First-principles data

Formula & Symmetry & Functional & Result \\
\hline
RbNa2AgSO & Pmn21 & HSE06 & unit cell volume (12 atoms) 294.3 Å³; volume per atom 24.53 Å³ \\
Pd8Sb3 & R-3c & r2SCAN & unit cell volume (hexagonal axes) 2208 Å³; number of formula units Z 12 \\
BaP$_{3}$ & C2/m & r2SCAN & unit cell volume (Z = 4) 394.6 Å³; volume per atom 24.66 Å³ \\
Ga$_{3}$Al$_{3}$Ni$_{4}$V$_{2}$ & I4/mmm & HSE06 & unit-cell volume 300.1 Å³; number of atoms in the cell 24 \\
AgGe12Si16As3 & P1 & r2SCAN & unit cell volume 689.6 Å³; number of atoms in the cell 32 \\
Au$_{4}$HfSi & Cmmm & HSE03 & unit cell volume 213.9 Å³; number of atoms in the cell 12 \\
PtS$_{2}$ & P$\bar{3}$m1 & PBE+D3(BJ) & cell volume (Z = 1) 51.66 Å³ \\
NaF3 & R-3m & PBE & volume of the unit cell (hexagonal axes) 196.7 Å³; number of atoms in the cell 12 \\
Cu$_{5}$Pt & C2/m & EAM (force field) & unit cell volume 140.0 Å³; number of formula units Z 2 \\
Cr3Si-type AlNb$_{3}$ & - & r²SCAN+SOC & unit-cell volume 139.4 Å³; number of formula units Z 2 \\
Mg$_{4}$SiS$_{6}$ & Cc & r2SCAN & unit cell volume 949.5 Å³; number of atoms in the cell 44 \\
ordered AlP$_{0.6}$As$_{0.4}$ & I$\bar{4}$m2 & PET-OMAD-S+D3(BJ) (machine-learned potential) & unit cell volume (20 atoms) 416.8 Å³; volume per atom 20.84 Å³ \\